Computed values

| Compound | Symmetry | System | Method | Lowest optical phonon at the zone centre (negative if imaginary) [cm⁻¹] |
|---|---|---|---|---|
| rhombohedral ZnHg₂Mg₂S₅ | R3m, No. 160 | -2.25% biaxial strain in the (11-20) plane | r2SCAN | 15.47 |